DFT results

CaMg₅Se₆ in C2/m was studied in DFT (LDA), where its electron effective mass m* equals 0.34 m_e. ordered GaSb₀.₅P₀.₅ in P4̄m2 was studied in MGGAC, where its theoretical band gap Eg equals 1.07 eV. AuBa₂Bi in Fm3̄m was studied in r2SCAN with spin–orbit coupling, where its magnitude of the valence-band spin splitting equals 0.00 meV, its valence-band spin-splitting constant equals 0.00 eV Å, its spin splitting of the conduction band equals 0.00 meV and its conduction-band spin-splitting coefficient α equals 0.00 eV Å. SrI₂·H₂O in Pnma was studied in DFT (r2SCAN), where its energy above the hull (EAH) equals 0.0 meV/atom, its E_coh per atom equals 3.51 eV atom⁻¹, its mass density equals 4.18 g/cm3 and its formation enthalpy with spin-orbit coupling equals -1.531 eV atom⁻¹. Experiment gives it a formation enthalpy of -212.2 kcal/mol for SrI2(H2O)1 (single crystal, 298 K). Fe₂O₇Zn₃ in Cmc2₁ was studied in r2SCAN+U shifted to the HSE06 gap, where its theoretical absorption onset relative to the band gap equals 0.07 eV, its direct-transition absorption onset at α = 10 × 10⁴ cm⁻¹ equals 1.81 eV, its direct-transition absorption coefficient α(589 nm) equals 37 per μm and its ideal solar cell efficiency η (thickness L = 0.5 μm, direct absorption) equals 28.2 %. B₄O₈Pu in C2/c was studied in r2SCAN shifted to the HSE06 gap, where its direct-transition absorption onset at α = 1 × 10⁴ cm⁻¹ equals 3.04 eV, its theoretical absorption onset relative to the band gap equals 0.06 eV, its direct-transition absorption onset at α = 10 × 10⁴ cm⁻¹ equals 3.45 eV, its direct-transition absorption coefficient α(589 nm) equals 0.00 per μm and its ideal solar cell efficiency η (thickness L = 0.5 μm, direct absorption) equals 4.1 %. Within DFT (r2SCAN), HfTiMoCu in F-43m is found to have a DOS at EF of 0.73 per eV per atom. P-type conduction in As₂P₆Sr₅ in C2/m was studied in HSE06 with spin–orbit coupling, where its thermopower at 300 K for a doping level of 1e+18 cm⁻³ equals 538 uV/K, its thermopower at 300 K for a doping level of 1e+19 cm⁻³ equals 342 uV/K, its thermopower at 300 K for a doping level of 1e+20 cm⁻³ equals 162 uV/K and its thermopower at 300 K for a doping level of 1e+21 cm⁻³ equals 67 uV/K. Within DFT (r2SCAN), a neutral O vacancy in KSr3Ir2Ta2O12 in Pn-3 is found to have a change in total supercell magnetisation on introducing a vacancy of -0.09 μB. Within DFT (r2SCAN), CuNi₂Sn in Pmmn is found to have an optical dielectric constant (real part, 633 nm) of -3.3 and an imaginary part of the dielectric constant at a wavelength of 633 nm of 13. B₈NbP₈Si₁₅ in C2 was studied in DFT (r2SCAN) (remark: the magnetic order is undecided), where its net magnetic moment μ equals 0.03 μB/atom. tetragonal PtS (+2.25% shear strain between [110] and [001]) was studied in DFT (PBEsol), where its theoretical band gap Eg equals 0.52 eV. In experiments on PtS (tetragonal, B17, P42/mmc), the band gap is 0.64 eV (polycrystal, thermal gap, p-type). Within DFT (PBEsol), Rb2TlAsO4 in Imm2 is found to have a lowest optical phonon frequency at Γ (imaginary shown as negative) of 32.14 cm⁻¹, a direction-averaged optical dielectric constant of 3.451 and a mean long-wavelength refractive index of 1.858. Within hybrid DFT (HSE06), O₁₆Sr₂Te₇ in C2 is found to have a cell volume per atom of 17.2 Å^3/atom. Within DFT (PBEsol), ZrIr2Zn in P4/mmm (+0.75% biaxial strain in the (110) plane) is found to have a lowest optical phonon frequency at Γ (imaginary shown as negative) of 117.5 cm⁻¹. AlCu₃ in Immm was studied in DFT (r2SCAN), where its ρ × λ (worst axis) equals 7.64 ×10⁻¹⁶ Ω m². The (100) surface of full-Heusler Cu₂InMn (MnIn termination above 2 Cu) was studied in DFT (r2SCAN), where its workfunction equals 4.21 eV. Within r2SCAN+U, K2TlFeF6 in P21/c is found to have an energy offset ΔE to the next same-spin valence band of 0.00 eV. FeNiZr₄ in I422 was studied in vdW-DF3-opt2, where its DOS within ~0.4 eV of EF equals 1.215 states/eV per atom and its mixing energy relative to Zr₂Ni and Zr₂Fe in the I4/mcm structure equals 14.20 meV/atom. Within HISS, Na₃S₄Ta in I4̄2m (remark: doubtful) is found to have a harmonic average of the effective mass of holes over crystal directions of 3.250 m_e. Ge₄MgPt₄Ti₃ in P4̄3m was studied in DFT (r2SCAN), where its elastic shear modulus equals 43.8 GPa and its Young's modulus equals 120 GPa. Within r2SCAN with HSE06 band edges, a F atom occupying an O lattice site (F_O) in CuMgO₄V in Cmcm (site 8g at 0.25 0.02 0.25, in the growth that favours it most) (remark: further charges may be stable) is found to have a defect formation enthalpy with the Fermi energy at midgap of 1.50 eV. Within hybrid DFT (HSE06), ordered Ba₀.₅Sr₁.₅Zn in P4mm is found to have a cell volume per atom of 40.3 Å^3/atom. Within r2SCAN+rVV10, LiMn₂Se₆Zr in P3̄m1 is found to have a ΔEf of -1.06 eV atom⁻¹. Mg₂Si(111) with a Rh(111) overlayer was studied in r2SCAN+rVV10, where its shortest nearest-neighbour distance across the interface equals 2.40 Å and its interfacial dipole shift equals 2.33 eV. Within DFT (r2SCAN), Al₁₂Bi₂O₂₇Sr₆ in R3 is found to have a hole effective mass along the c axis of 3.6 m_e. GeO2 in Pa-3 (temperature: 300, bands: hse06, carriers: electrons, doping: 19) was studied in derived from HSE06 and from r2SCAN's bands fitted to HSE06's (with spin-orbit coupling), where its theoretical SOC-corrected band gap equals 3.05 eV. In the lab, GeO2 (amorphous) shows an optical gap of 5.63 eV. Within DFT (r2SCAN), O₂₁Si₆Sr₇Zr in R3̄ is found to have a cell volume per atom of 14.5 Å^3/atom. Li2SiF6 in P-31m was studied in DFT (PBEsol), where its ε(0) equals 7.5. Within DFT (r2SCAN), CoP2 in P21/c is found to have a BTE-calculated LTC along the a axis at 300 K using r2SCAN of 53.68 W/m-K, a κL along b at 300 K (r2SCAN, phonon BTE) of 64.69 W/m-K, a lattice thermal conductivity along the c axis at 300 K (BTE, r2SCAN) of 59.49 W/m-K, a phonon mean free path at 50% cumulative lattice thermal conductivity at 300 K (BTE, r2SCAN) of 78.2 nm, an isotropic average of the lattice thermal conductivity tensor at 300 K without isotopic disorder (phonon Boltzmann equation, r2SCAN meta-GGA) of 57.23 W/m-K and a relative weight of four-phonon processes in the scattering of heat-conducting phonons at 300 K (r2SCAN Boltzmann transport) of 4.0 %. Within r2SCAN+rVV10 shifted to the HSE06 gap, K5OBr2Cl in Immm is found to have a RI at 589 nm (along a) of 1.60, a real part of the refractive index for E ∥ b at 589 nm of 1.62 and a refractive index nc at 589 nm of 1.61. Ba3Er2P4S16 in Pbcn (on the r2SCAN structure) was studied in PBE0 (remark: 4f levels left out), where its theoretical smallest direct band-gap energy Eg,dir equals 4.16 eV.